Computed values

| compound | space group | system | functional | power conversion efficiency (PCE) under sunlight [%] | Voc (solar illumination) [V] | Jsc/Pin under sunlight [mA/W] | solar cell fill factor in sunlight [%] |
|---|---|---|---|---|---|---|---|
| Zn3In4Te9 | C2 | light: sun, lifetime: 1, gap: HSE06, bands: semilocal | a photovoltaic cell's simulation (drift-diffusion, with HSE06's gap and AMSET on r2SCAN's bands) | 18.3 | 0.75 | 317 | 77 |